Computed values

Q: What does r²SCAN give for tetragonal Cu₂FeS₄Si (I-42m, #121) (T = 300 K)?
A: The lattice component of thermal conductivity (κl) is 7.5 W/(m K), the isotopically pure lattice thermal conductivity is 7.6 W/(m K), the lattice thermal conductivity at a grain size of 100 nm is 3.3 W/(m K), the lattice thermal diffusivity αL is 3.7 mm²/s, the CV per unit volume is 2.03 MJ/(m³ K) and the heat-capacity-weighted anharmonic phonon linewidth as a percentage of frequency is 2.2.